| crystal | symmetry | functional | result |
|---|---|---|---|
| HfTiBS | P63mc | DFT-PBEsol | C33 320.1 GPa; C44 146.3 GPa; VRH Poisson's ratio 0.206; speed of sound (longitudinal, polycrystalline) 6.354 km/s; transverse wave speed c_T in a polycrystalline solid 3.866 km/s; Debye temperature from elastic wave velocities 525.5 K |
| YbTcSi2O7 | C2 | DFT-r2SCAN | occupation n_5d per Yb atom 0.9; Yb 5d-band center vs. VBM (occupied states) -6.10 eV; occupation n_4f per Yb atom 13.5; Yb 4f-band center vs. VBM (occupied states) -0.93 eV; occupation n_4d per Tc atom 5.0; Tc 4d-band center vs. VBM (occupied states) -3.89 eV |